Calculated properties

[PBEsol+DMFT] SnZnRh₄Sc₂ (R-3m, no. 166), Zn-site Al, 1-in-4 replacement: largest lasting moment of a d shell in the paramagnet = 0.048 μB, largest instantaneous moment of a d shell = 1.158 μB